[HSE06] Bi2GaAlO6 (space group P21/c): computed direct gap E_g^dir = 4.00 eV, computed band gap including spin-orbit coupling = 3.10 eV, computed min. direct gap (incl. SOC) = 3.37 eV
[r2SCAN+rVV10] TlNa₂SbS₄ (space group P4̄2₁c): S 3p orbital occupancy per atom = 4.8, S 3p-band center vs. VBM (occupied states) = -1.81 eV